Crystal; Symmetry; Case; Functional; Remark; Result
Ir3Rh3Mg2B4; Pm, #6; -; r2SCAN; -; bulk modulus 215 GPa
berndtite (SnS2); P-3m1, #164; Sn_i defect, at the defect's most favorable μ limit; r2SCAN+rVV10 with HSE06 band edges; further charges may be stable; "formation energy with Fermi level at valence band top (charge +4) -3.30 eV; formation energy with Fermi level at valence band top (charge +3) -2.67 eV; formation energy with Fermi level at valence band top (charge +2) -1.93 eV; formation energy with Fermi level at valence band top (charge 0) 1.77 eV"